Calculations on Pa on Sn's site in K3PaSn2S6 [C2/m] with r2SCAN+rVV10 with HSE06 band edges (remark: further charges may be stable) yield an emission width at 300 K (hole capture at charge 0) of 0.31 eV.
With r2SCAN+rVV10 with HSE06 band edges, we obtain for niobium replacing titanium in titanium(IV) fluoride [Pnma, No. 62] (4c site (0.07, 0.25, 0.14)) (remark: further charges may be stable) an emission width at 300 K (hole capture at charge 0) of 0.68 eV.
Calculations on chlorine replacing oxygen in Bi25GaO39 (bismuth gallium oxide) [P1, No. 1] (1a position with (x, y, z) = (0.16, 1.0, 0.71)) with r2SCAN with HSE06 band edges yield an emission width at 300 K (hole capture at charge -1) of 0.48 eV.